[DFT (r2SCAN)] orthorhombic Ti-Nb-Mn compound Ti₃Nb₂Mn₃ (space group Immm, no. 71): unit cell volume (16 atoms) = 246.6 Å³
[PET-OMat-S (machine-learned potential)] kotulskite (PdTe) (space group P6₃/mmc, no. 194): unit-cell volume (4 atoms) = 88.17 Å³, volume per atom = 22.04 Å³
[DFT (PBEsol)] Ti3Si5Ge (space group C2): unit cell volume = 253.6 Å³, number of atoms in the cell = 18
[DFT (r2SCAN)] rhombohedral silver cobalt selenide AgCoSe₂ (space group R-3m, no. 166): volume of the unit cell (hexagonal axes, 12 atoms) = 240.7 Å³
[DFT (r2SCAN)] NbV3As4Te4 (space group C2): unit-cell volume = 486.6 Å³, number of formula units Z = 2
[r²SCAN+rVV10] orthorhombic Ti-Rh-Co-Ni compound Ti₂Rh₂CoNi₃ (space group Fmmm, no. 69): unit-cell volume (32 atoms) = 393.0 Å³
[DFT (r2SCAN)] rhombohedral sodium niobium fluoride NaNbF₆ (space group R-3, no. 148): unit-cell volume (hexagonal axes, Z = 3) = 399.6 Å³, volume per atom = 16.65 Å³
[DFT (r2SCAN)] trigonal thallium nickel scandium fluoride TlNiScF₆ (space group P312, no. 149): volume of the conventional unit cell (9 atoms) = 151.5 Å³